DFT results

FeNb2Se6 (iron niobium selenide) (space group C2/m) / r²SCAN+rVV10 / elastic constant (C44): 13.4 GPa / elastic constant (C55): 13.1 GPa / elastic constant (C66): 10.1 GPa / elastic constant (C15): 2.9 GPa / elastic constant (C25): 3.0 GPa / elastic constant (C35): 11.7 GPa
CsMgTiF6 (space group Imma) / r²SCAN+U / electron mass (along b): 3.3 m_e
SrEu2Al2Ge4 (strontium europium aluminum germanide) (space group C2/m) / r2SCAN / formation energy: -0.63 eV per atom
CrRuSb6 (chromium ruthenium antimonide) (space group C2/m) / r²SCAN+rVV10 / states at Fermi level with spin-orbit coupling: 0.51 per eV per atom
Y4Se3S (space group Cmmm) / r2SCAN / interband ε2 (0.5 eV): 35 / interband ε2 (0.75 eV): 38 / interband ε2 (1 eV): 33 / interband ε2 (1.25 eV): 18 / interband ε2 (1.5 eV): 10 / interband ε2 (2 eV): 4.7
YAg6Si2 (yttrium silver silicide) (space group P4/mmm) / r2SCAN / states at the Fermi level: 0.30 per eV per atom
Rh2InAs (space group P21/c) / r2SCAN / states at the Fermi level per eV per atom of its element (Rh 4d): 0.44 / states at the Fermi level per eV per atom of its element (In 5s): 0.057 / states at the Fermi level per eV per atom of its element (In 5p): 0.29 / states at the Fermi level per eV per atom of its element (As 4s): 0.041 / states at the Fermi level per eV per atom of its element (As 4p): 0.28
Heusler Fe2TiGe / r2SCAN / magnetic moment: 0.00 μB per atom
Mn2Ge3O8 (space group C2/m), at 300 K / r²SCAN+U / frequency below which heat is carried (50%): 77 cm-1 / frequency below which heat is carried (90%): 183 cm-1
BaGe2As2 (space group P4_2mc), As vacancy (VAs) / r²SCAN+rVV10 with HSE06 band edges / transition level above valence band (+1/0): 0.05 eV / transition level below conduction band (+1/0): 0.65 eV / transition level above valence band (0/-1): 0.20 eV / transition level below conduction band (0/-1): 0.50 eV
Ba2CN2Br2 (space group C2/m), -1.5% biaxial strain in the (001) plane, other dimensions held / PBEsol / lowest optical phonon at the zone centre (negative if imaginary): 60.38 cm⁻¹ / mean electronic relative permittivity: 3.563 / long-wavelength refractive index (mean over directions): 1.887
Y4RuAg3 intermetallic (space group P4/mmm) / r2SCAN / calculated band gap: 0.00 eV
LaZnSn intermetallic (space group P-6m2) / r2SCAN / interband ε2 (3 eV): 16 / interband ε2 (5 eV): 9.7
TaNiP (space group P21/m) / r2SCAN / colour CIELAB (L*): 75 / colour CIELAB (a*): 0.00 / colour CIELAB (b*): -2 / colour CIELAB (C*): 2
Pm-3m HfRu(110) on F-43m SiC(110) / r²SCAN+rVV10 with HSE06 band edges (remark: this method failed a lab check: a barrier's change between two metals on one substrate) / electron barrier: -0.04 eV / hole barrier: 2.26 eV
monoclinic zirconium(IV) oxide, Co_i migration, charge state +3, unpaired electrons: 2 / RPA+ on r²SCAN's orbitals (remark: If the spin changes on the way, to 4 unpaired electrons, the barrier in r2SCAN could be as low as 2.93 eV; this method missed its lab check) / migration barrier (within the (1 0 0) plane): 3.03 eV